{"compound": "CaAg₂Sn", "space_group": "Fm-3m", "method": "DFT (PBEsol)", "lowest optical phonon at the zone centre (negative if imaginary) [cm⁻¹]": 78.56}
{"compound": "LaAuZnSb2", "space_group": "P3m1", "system": "on the lattice of LaAuZnAs2", "method": "HSE06 hybrid DFT", "calculated band gap [eV]": 0.0}
{"compound": "Sr₃ScIn₄", "space_group": "P4/mmm", "method": "r2SCAN meta-GGA", "unscreened plasma energy of free electrons [eV]": 4.27, "least unscreened plasma energy over polarisations [eV]": 3.28, "lowest plasmon [eV]": 10.67, "plasmonic quality −ε1/ε2 at 633 nm": 0.42, "sunlight absorbed by an opaque piece [%]": 39, "daylight through a 10 nm film [%]": 32}
{"compound": "GaAl2Te3", "space_group": "C2/m", "system": "holes", "method": "HSE06 + spin-orbit coupling", "Seebeck coefficient at 600 K (doping 1e+18 per cm³) [μV/K]": 588, "Seebeck coefficient at 600 K (doping 1e+19 per cm³) [μV/K]": 390, "Seebeck coefficient at 600 K (doping 1e+20 per cm³) [μV/K]": 199, "Seebeck coefficient at 600 K (doping 1e+21 per cm³) [μV/K]": 58}
{"compound": "Cs₂PaSeI₅", "space_group": "I4mm", "method": "r2SCAN + spin-orbit coupling", "r2SCAN gap with the coupling [eV]": 1.35}
{"compound": "SrAuIn₃", "space_group": "I4mm", "method": "r2SCAN meta-GGA", "field gradient Vzz (Sr) [×10²¹ V/m²]": 3.67, "field gradient's asymmetry (Sr)": 0.00, "quadrupole coupling size (Sr) [MHz]": 27.1, "highest NQR line (Sr) [MHz]": 4.52}
{"compound": "cinnabar-type mercuric selenide", "space_group": "P3₂21", "system": "electrons", "method": "r2SCAN + spin-orbit coupling", "remark": "The undoped crystal's own electrons and holes change the coefficient by 10 μV/K or more up to 10¹⁸ per cm³ at 900 K, and the second set's often at heavier doping and lower temperature too. Those values hang on the gap, and on giving electrons and holes the same relaxation time. r2SCAN usually makes a gap too narrow. HSE06 gives these bands a gap of 1.40 eV", "Seebeck coefficient at 900 K (doping 1e+18 per cm³) [μV/K]": -524, "Seebeck coefficient at 900 K (doping 1e+19 per cm³) [μV/K]": -351, "Seebeck coefficient at 900 K (doping 1e+20 per cm³) [μV/K]": -167}
{"compound": "In₀.₀₆₂₅Al₀.₉₃₇₅As₀.₃₁₂₅Sb₀.₆₈₇₅/AlₓGa₁₋ₓSb (x = 0.9375) interface, (001) orientation, at the in-plane lattice constant of GaSb", "method": "HSE06 + spin-orbit coupling", "electron barrier from the first layer into the second [eV]": 0.128, "hole barrier from the first layer into the second [eV]": -0.116, "calculated first layer's gap [eV]": 1.411, "calculated second layer's gap [eV]": 1.423}
{"compound": "Sc₂NiGe₂", "space_group": "P4/mbm", "method": "r2SCAN meta-GGA", "interband ε2 (0.5 eV)": 44, "interband ε2 (0.75 eV)": 28, "interband ε2 (1 eV)": 27, "interband ε2 (1.25 eV)": 20, "interband ε2 (1.5 eV)": 20, "interband ε2 (2 eV)": 21}
{"compound": "La₄AuAl₃", "space_group": "P4/mmm", "method": "r2SCAN meta-GGA", "reflectance (450 nm) [%]": 65, "reflectance (550 nm) [%]": 60, "reflectance (633 nm) [%]": 63, "reflectance (650 nm) [%]": 63}
{"compound": "AlGe2Si2As", "space_group": "P3m1", "method": "HSE06 hybrid DFT", "calculated band gap [eV]": 1.3}
{"compound": "CaTiIrO₆", "space_group": "P-31c", "method": "r2SCAN and HSE06", "remark": "has imaginary modes", "electronic permittivity": 5.77, "refractive index": 2.40, "birefringence": 0.690, "reflectance below the gap": 0.170, "electronic polarisability [Å³ per formula unit]": 16.7, "highest polar longitudinal frequency [cm-1]": 735}
{"compound": "Sc2NiAs", "space_group": "Amm2", "method": "HSE06 hybrid DFT", "calculated band gap [eV]": 0.0}
{"compound": "antimony tritelluride", "space_group": "C2/m", "system": "Sb_{Te}, most favourable growth environment for this defect, position 4i, (x, y, z) = (0.43, 0, 0.14)", "method": "r2SCAN+rVV10 with HSE06 band edges", "remark": "further charges may be stable", "formation energy with Fermi level at valence band top (charge +1) [eV]": 0.35, "formation energy with Fermi level at valence band top (charge 0) [eV]": 0.78, "formation energy with Fermi level at valence band top (charge -1) [eV]": 1.09}
{"compound": "Au₃ScO₆", "space_group": "P-1", "system": "Va_{Au}, 1e (0.5, 0.5, 0), μi from equilibrium with the host's decomposition phases", "method": "r2SCAN with HSE06 band edges", "remark": "further charges may be stable", "formation energy with Fermi level in mid gap [eV]": 3.69}
{"compound": "Ca₄Cd₄SiGe₃", "space_group": "I4mm", "method": "DFT (PBEsol)", "volume [Å³ per atom]": 23}
{"compound": "ordered NaCl₀.₈Br₀.₂", "space_group": "C2/m", "method": "r2SCAN meta-GGA", "remark": "doubtful", "hole mass (harmonic mean over directions) [m_e]": 1.587}
{"compound": "Cs₂TlSn₂Br₇", "space_group": "I4/mmm", "method": "r2SCAN+rVV10", "electron density of states mass [m_e]": 0.84, "effective density of conduction states at 300 K [per cm³]": 1.9e+19, "distance to the next conduction band [eV]": 0.00, "hole mass [m_e]": 0.18, "hole density of states mass [m_e]": 0.49, "effective density of valence states at 300 K [per cm³]": 8.5e+18}
{"compound": "CaCu5-type YFe₅", "space_group": "P6/mmm", "method": "r2SCAN meta-GGA", "mean Bader charge (Y) [e]": 1.67, "mean Bader charge (Fe) [e]": -0.33}
{"compound": "Mg31ZnO32", "space_group": "Pm-3m", "method": "r2SCAN meta-GGA", "isochoric specific heat at 298 K [J/(g K)]": 0.883}
{"compound": "RuBiSe", "space_group": "P2₁/c", "method": "PET-OMat-S (machine-learned potential)", "lowest optical phonon at the zone centre (negative if imaginary) [cm⁻¹]": 69.20, "mean lattice thermal conductivity at 300 K [W/(m K)]": 9.297, "mean lattice thermal conductivity at 300 K with a single isotope of each element [W/(m K)]": 9.450}
{"compound": "ordered Cd₀.₅Zn₀.₅S", "space_group": "P-4m2", "method": "r2SCAN meta-GGA", "mean phonon frequency (Cd) [cm-1]": 103, "mean phonon frequency (Zn) [cm-1]": 143, "mean phonon frequency (S) [cm-1]": 261}
{"compound": "AgCuFeCrO₄", "space_group": "R3m", "method": "r2SCAN+U", "density [g/cm³]": 6.08, "energy above competing phases [meV/atom]": 32}
{"compound": "Zr₂Ir₃CuSi₄", "space_group": "P-4m2", "system": "(001) biaxial strain, ε = +2%", "method": "HSE06 hybrid DFT", "volume [Å³ per atom]": 16}
{"compound": "YCd2SbO6", "space_group": "R3", "method": "HSE06 hybrid DFT", "calculated smallest direct gap [eV]": 3.506}
{"compound": "antimony(V) fluoride", "space_group": "C2/c", "system": "holes", "method": "HSE06 + spin-orbit coupling", "remark": "The holes are so heavy that they may hop rather than move in bands, which the calculation assumes", "Seebeck coefficient at 300 K (doping 1e+18 per cm³) [μV/K]": 830, "Seebeck coefficient at 300 K (doping 1e+19 per cm³) [μV/K]": 631, "Seebeck coefficient at 300 K (doping 1e+20 per cm³) [μV/K]": 433, "Seebeck coefficient at 300 K (doping 1e+21 per cm³) [μV/K]": 234}
{"compound": "SrIrP", "space_group": "P2₁3", "method": "r2SCAN + spin-orbit coupling", "remark": "The undoped crystal's own electrons and holes change the coefficient by 10 μV/K or more up to 10²¹ per cm³ at 300 K, up to 10²¹ at 600 K and up to 10²¹ at 900 K, and the second set's often at heavier doping and lower temperature too. Those values hang on the overlap, and on giving electrons and holes the same relaxation time. r2SCAN can close a real gap. HSE06 gives these bands no gap", "undoped Seebeck coefficient with scattering by density of states (300 K) [μV/K]": -9, "undoped Seebeck coefficient with scattering by density of states (600 K) [μV/K]": -17, "undoped Seebeck coefficient with scattering by density of states (900 K) [μV/K]": -21}
{"compound": "Zn₆S₅Se", "space_group": "C222", "system": "neutral Znᵢ, 24 atoms per supercell, pure elements as reference", "method": "r2SCAN meta-GGA", "formation energy [eV]": 3.6}
{"compound": "Sr₂GaAlSe₅", "space_group": "Cmc2₁", "system": "Ga_{Al}", "method": "DD-RSH-CAM", "transition level above valence band (+1/0) [eV]": 0.34, "transition level below conduction band (+1/0) [eV]": 2.32, "transition level above valence band (0/-1) [eV]": 2.33, "transition level below conduction band (0/-1) [eV]": 0.32, "transition level above valence band (-1/-2) [eV]": 2.61, "transition level below conduction band (-1/-2) [eV]": 0.04}
{"compound": "Ba₂Nb₂O₇", "space_group": "C2/m", "system": "uniaxially strained by +1.5% along [010]", "method": "r2SCAN meta-GGA", "longest distance from O to its first shell of neighbours [Å]": 1.933, "mean transverse strain [%]": -0.573}
{"compound": "MgZrTe₂", "space_group": "P6₃/mmc", "method": "r2SCAN meta-GGA", "formation energy [eV per atom]": -0.9}
{"compound": "In₀.₅₉Ga₀.₃Ge₀.₁₁O₁.₅₅₅ glass", "method": "r2SCAN+rVV10", "remark": "a learned potential made the glass; this method failed its lab check; its conductivities tend to be low", "Allen-Feldman thermal conductivity at 300 K [W/(m K)]": 0.768, "thermal diffusivity at 300 K [mm²/s]": 0.309}